{"formula": "SrZnIn4", "sg": "Cmcm", "xc": "r2SCAN", "bulk modulus B_0 [GPa]": 44}